Computed values

Al$_4$NiPt$_3$ (space group R3); DFT-PBEsol; unit-cell volume (hexagonal axes): 333.5 Å³; number of atoms in the cell: 24
farringtonite Mg3(PO4)2 (space group P21/c); vdW-DF2; cell volume V (Z = 2): 333.1 Å³; volume per atom: 12.81 Å³
Au$_4$Ge$_4$BiSb$_3$ (space group P3m1); PET-OMat-S (machine-learned potential) (remark: doubtful: it relaxed to a cell whose proportions differ from the given one's by over 8%); unit-cell volume: 279.1 Å³; number of formula units Z: 1
TaSi$_2$ (space group P6/mmm); DFT-PBEsol; cell volume V (3 atoms): 43.25 Å³